Calculated properties

According to DFT (r2SCAN), scheelite-type calcium tungstate has a Fröhlich-model mass m* of valence-band holes of 3.1 mₑ and an electron effective mass in the Fröhlich model of 3.7 mₑ.